DFT results

When GeNa2O6Te in No. 163 is calculated with r2SCAN, the shortest Ge–O distance is 1.90 angstrom, the shortest Te–O distance is 1.94 angstrom and the shortest Na–O distance is 2.28 angstrom. When GaAlCl4 in Pnna is calculated with r²SCAN+rVV10, the shortest Al–Cl distance is 2.15 angstrom and the shortest Ga–Cl distance is 3.09 angstrom. When Ir4La9Ru2 in No. 165 is calculated with r2SCAN, the shortest La–Ru distance is 2.83 angstrom and the shortest La–Ir distance is 2.89 angstrom. We ran r2SCAN on SrCu4S3 in Cmcm and found that its shortest Cu–S distance is 2.25 angstrom and its shortest Sr–S distance is 3.06 angstrom. When Sr4AsI5 in C2/m is calculated with r²SCAN+rVV10, the shortest Sr–As distance is 3.07 angstrom and the shortest Sr–I distance is 3.25 angstrom. When Cr2NO5Sr2 in No. 123 is calculated with r²SCAN+U, the shortest Cr–N distance is 1.80 angstrom, the shortest Cr–O distance is 1.94 angstrom and the shortest Sr–O distance is 2.68 angstrom. When BiSe2Tl in No. 166 is calculated with r²SCAN+rVV10, the shortest Bi–Se distance is 2.96 angstrom and the shortest Tl–Se distance is 3.24 angstrom. We ran r²SCAN+rVV10 on C17H15IN2O in C2 and found that its shortest C–H distance is 1.08 angstrom, its shortest C–O distance is 1.22 angstrom, its shortest C–N distance is 1.30 angstrom, its minimum C–C interatomic distance is 1.38 angstrom and its shortest C–I distance is 2.10 angstrom.